{"compound": "Fe3Pd5", "space_group": "Cmmm", "method": "r2SCAN", "unit cell volume (Z = 2) [Å³]": 225.6}
{"compound": "CuSe (copper selenide)", "space_group": "P4/nmm", "method": "r2SCAN", "unit cell volume (4 atoms) [Å³]": 78.44, "volume per atom [Å³]": 19.61}